r²SCAN run on B1 beryllium monoxide finished: net moment per formula unit = 0.00 μB
r²SCAN run on HfMnNiZn2Ge4 (space group Amm2) (remark: the magnetic order is undecided) finished: magnetic moment = 3.28 μB per formula unit
r²SCAN run on Ba7Mn16P16 (space group P4/mmm) finished: net moment = 0.00 μB/formula unit
r²SCAN run on Y2TeS2 (space group P-3m1) finished: magnetic moment = 0.00 μB per formula unit
r2SCAN+U run on PbMoO3 (space group Fd-3m) finished: total magnetic moment = 1.48 μB per formula unit
r²SCAN run on Y3Fe6Al2 (space group Im-3m) finished: total magnetic moment = 13.23 μB/formula unit
r²SCAN run on sodium cyanate (NaOCN) (space group R3m) finished: magnetic moment = 0.00 μB/formula unit
PBEsol run on KVS2 (space group R3m) (remark: another spin order may be lower) finished: net moment per formula unit = 2.0 μB
r²SCAN run on Ag16AlB15Se32 (space group I-4) finished: magnetic moment per formula unit = 0.00 μB
r2SCAN+rVV10 run on CuPd2Cl6 (space group P21/c) finished: magnetic moment = 0.00 μB/formula unit
TM run on AgMnO2 (space group C2/m) (remark: not the ground state) finished: net magnetic moment = 4.00 μB per formula unit
r2SCAN+U run on Li8Mn3Cr(PO4)6 (space group P1) (remark: the magnetic order is undecided) finished: net moment per formula unit = 1.00 μB
r2SCAN+U run on FrFeSn2O6 (space group P-31m) finished: total magnetic moment per formula unit = 0.00 μB
r²SCAN run on Cu2MgIn2S5 (space group Cm) finished: total spin moment = 0.00 μB/formula unit
r²SCAN run on NiTlBi3 (space group P63/mmc) finished: magnetic moment per formula unit = 0.00 μB
PBE+U run on Ag14Fe2O9 (space group P-3) finished: magnetic moment = 0.00 μB per formula unit
r2SCAN+rVV10 run on Cd2Ga2Te5 (space group C2) finished: magnetic moment per formula unit = 0.00 μB
r²SCAN run on VCrRh6 (space group P-6m2) finished: net magnetisation = 0.00 μB per formula unit
PBE run on Y3Sc3FePd2 (space group P-62m) finished: total spin moment = 0.25 μB/formula unit
r2SCAN+rVV10 run on TlWSe2Br (space group Pca21) finished: total spin moment = 0.00 μB per formula unit
r²SCAN run on Co13Ni16 (space group I-43m) finished: total magnetization per formula unit = 35.32 Bohr magnetons
r²SCAN run on Ti3V2Sn3 (space group P63/mcm) finished: magnetic moment = 0.00 μB/formula unit
LDA run on LuGe3 (space group Cmcm) finished: net magnetisation = 0.00 μB per formula unit
r²SCAN run on LaTcO4Br (space group C2/m) finished: total spin moment per formula unit = 0.00 μB